Simulation summary

We ran HSE06 on beryllium chromium tin fluoride (BeCrSnF6) (space group P1, triclinic) and found that its maximum absolute site-projected moment within Cr spheres is 3.10 Bohr magnetons.
We ran HSE06 on strontium tantalum sulfide (SrTaS3) (space group Pnma, orthorhombic) and found that its maximum absolute site-projected moment within Ta spheres is 0.23 Bohr magnetons.
When silver nickel gallium fluoride (AgNi2GaF8) (space group Cmmm, orthorhombic) is calculated with HSE06, the maximum absolute site-projected moment within Ni spheres is 1.76 Bohr magnetons.
When strontium titanium molybdenum oxide (Sr2TiMoO6) (space group C2/m, monoclinic) is calculated with HSE06, the maximum absolute site-projected moment within Mo spheres is 0.99 Bohr magnetons.
When IrBr2Cl6 (space group C2/c, monoclinic) is calculated with HSE06, the maximum absolute site-projected moment within Ir spheres is 0.51 Bohr magnetons and the maximum absolute site-projected moment within Cl spheres is 0.11 Bohr magnetons.
We ran HSE06 on AgMg5O6 (space group C2/m) and found that its maximum absolute site-projected moment within Ag spheres is 0.48 Bohr magnetons and its maximum absolute site-projected moment within O spheres is 0.12 Bohr magnetons.
We ran HSE06 on zinc iron rhodium oxide (Zn2Fe3RhO8) (space group R-3m, rhombohedral) and found that its maximum absolute site-projected moment within Fe spheres is 4.06 Bohr magnetons and its maximum absolute site-projected moment within O spheres is 0.29 Bohr magnetons.
When actinium osmium oxide (Ac3Os2O10) (space group C2/m, monoclinic) is calculated with HSE06, the maximum absolute site-projected moment within Os spheres is 0.84 Bohr magnetons and the maximum absolute site-projected moment within O spheres is 0.17 Bohr magnetons.
When FeAu2F8 (space group P21/c) is calculated with HSE06, the maximum absolute site-projected moment within Fe spheres is 4.05 Bohr magnetons and the maximum absolute site-projected moment within Au spheres is 0.25 Bohr magnetons.
We ran HSE06 on V3O2F6 (space group P-1, triclinic) and found that its maximum absolute site-projected moment within V spheres is 1.56 Bohr magnetons.
We ran HSE06 on Ca4Mn2Al2O11 (space group Fmmm) and found that its maximum absolute site-projected moment within Mn spheres is 2.46 Bohr magnetons.
We ran HSE06 on CuZn2As2O8 (space group P-1, triclinic) and found that its maximum absolute site-projected moment within Cu spheres is 0.76 Bohr magnetons.
We ran HSE06 on manganese titanium fluoride (MnTi2F9) (space group C2/m, monoclinic) and found that its maximum absolute site-projected moment within Mn spheres is 4.25 Bohr magnetons and its maximum absolute site-projected moment within Ti spheres is 0.38 Bohr magnetons.
When manganese vanadium chloride (MnV2Cl6) (space group C2/m, monoclinic) is calculated with HSE06, the maximum absolute site-projected moment within Mn spheres is 4.49 Bohr magnetons and the maximum absolute site-projected moment within V spheres is 2.49 Bohr magnetons.
We ran HSE06 on barium copper cobalt fluoride (BaCuCoF6) (space group C2, monoclinic) and found that its maximum absolute site-projected moment within Co spheres is 2.64 Bohr magnetons and its maximum absolute site-projected moment within Cu spheres is 0.83 Bohr magnetons.
When titanium sulfide (Ti5S8) (space group Pm, monoclinic) is calculated with HSE06, the maximum absolute site-projected moment within Ti spheres is 0.86 Bohr magnetons.